Computed values

With r2SCAN, we obtain for Ba2ThMn2Sb4 (C2/m) a ΔH$_{f}$ of -0.97 eV per atom.